{"compound": "Y4Ag2GaAl", "space_group": "R-3m", "system": "(10-11) surface, ending in half a plane of Al over Y", "method": "r2SCAN meta-GGA", "Al surface-atom displacement along the outward normal, referenced to the slab center [Å]": -0.30}